Co3Ga2B2 in Cmmm / GGA-PBEsol / Debye temperature ΘD from the average sound velocity 447.4 K
Ba5V3O12F in P63/m, no. 176, O_F / r2SCAN with HSE06 band edges / number of unpaired electrons (q = +1) 0.00 / number of unpaired electrons (q = 0) 1 / number of unpaired electrons (q = -1) 0.00
HfSn2PtSe8 in Cm, no. 8 / r2SCAN+D3(BJ) / cell volume per atom 25.1 Å^3/atom
V8Mo4Cr in C2/m, no. 12 / r²SCAN / compression modulus 223 GPa
Zr2Ru3Sb2(01-15) surface in R3m, no. 160, outermost layer Zr, subsurface Ru and Sb and, on the other side, outermost layer Sb, subsurface Ru / r²SCAN / mean surface energy γ 1.86 J/m² / half the trace of the mean surface stress tensor (tensile positive) 1.8 N/m
jokokuite (MnSO4·5H2O) / r2SCAN+U+rVV10 / magnetization M 0.24 μB per atom
Ca11Pd4Ag9 in Cmmm / r²SCAN / heat of formation -0.41 eV/atom
Sn2Te in Cmcm, no. 63 / rVV10 / cell volume per atom 38.0 Å^3/atom